First-principles data

HfIn₂Pt₂ (C2/m); RPA@r2SCAN (remark: doubtful: it includes the strain energy of another functional's geometry); formation energy referenced to the P3̄m1 phases of Hf₃Pt₂ and In₃Pt₂: -104.7 meV per atom